Computed values

crystal  symmetry  method  result
CsLaTiNbO6  F-43m  DFT-PBEsol  unit cell volume 514.5 Å³; number of formula units Z 4
Zn2SiO4  I-42d  rigid-ion Morse (force field)  unit cell volume (28 atoms) 317.2 Å³